{"compound": "LaAlTa2S8", "space_group": "#8", "method": "PET-OMat-S (machine-learned potential)", "unit-cell volume [Å³]": 579.7, "number of formula units Z": 2}
{"compound": "BaMg3Cd2Bi4", "space_group": "P-3m1", "method": "r²SCAN", "unit cell volume [Å³]": 311.9, "number of atoms in the cell": 10, "volume per atom [Å³]": 31.19}